Computed values

RhV4S8(1-10) slab in P-1, No. 2 by r2SCAN meta-GGA (remark: on (1−10), with the saddle 0.27 eV below the gas) → barrier to splitting gaseous H2 in r2SCAN 0 eV